Calculated properties

Formula, Space group, Functional, Total magnetic moment [μB per formula unit]
AgFePt2O6, "Cmmm, orthorhombic", r2SCAN+U, 3.0
La2SiON2Cl2, "I-4, tetragonal", DFT-r2SCAN, 0.00